{"compound": "VNi15Al4", "space_group": "P4/mmm", "method": "PBEsol+DMFT at 600 K with a fixed double counting, paramagnetic", "charge gap of the paramagnetic DMFT solution [eV]": 0.0, "ratio of the DMFT effective mass to the band mass": 1.57, "linear specific-heat coefficient γ (DMFT, per f.u.) [mJ/(mol K²)]": 69.8, "highest DMFT-calculated instantaneous local moment along the quantization axis [μB]": 1.86, "largest dynamically screened local magnetic moment along a single axis in the paramagnetic phase (DMFT) [μB]": 0.15}